r2SCAN meta-GGA predicts that the (001) surface of Sr4Ru3O10 (space group Cmce) (ending in 3 O over Sr4Ru3O4) has a sphere-integrated magnetisation of the outermost ruthenium atoms of 1.08 μB.
r2SCAN meta-GGA gives a (0 0 1)-oriented surface of Mn2B3 (space group Cmcm) (terminated by Mn2B3 over Mn2B3) a sphere-integrated magnetisation of the outermost manganese atoms of 3.20 μB.